DFT results

We ran r2SCAN on a Sc3In contact to 4H-SiC (0001) and found that its energy per unit interface area is 0.50 J/m2. We ran r2SCAN on an YZn12 contact to 6H-SiC (0001) and found that its energy per unit interface area is 1.96 J/m2. We ran r2SCAN on a Re2P contact to diamond (100) and found that its energy per unit interface area is 4.13 J/m2. When Y3Si5 on Ge(111) is calculated with r2SCAN, the energy per unit interface area is -0.384 J/m2. We ran r2SCAN on a Ca2N contact to 6H-SiC (0001) and found that its energy per unit interface area is 1.56 J/m2. When a HfN contact to Si (100) is calculated with r2SCAN, the energy per unit interface area is 1.31 J/m2. We ran r2SCAN on a Nb3Ga contact to c-BN (001) and found that its energy per unit interface area is 3.05 J/m2. When a Cu2Sb contact to GaN (10-10) is calculated with r2SCAN, the energy per unit interface area is 1.53 J/m2. When a Ca contact to BeTe (001) is calculated with r2SCAN, the energy per unit interface area is -2.33 J/m2. We ran r2SCAN on a Ta2Co contact to 6H-SiC (000-1) and found that its energy per unit interface area is 1.57 J/m2. When CoGa3 on InGaAs2(001) is calculated with r2SCAN, the energy per unit interface area is 0.81 J/m2. When a VPt contact to ZnO (000-1) is calculated with r2SCAN, the energy per unit interface area is -0.56 J/m2.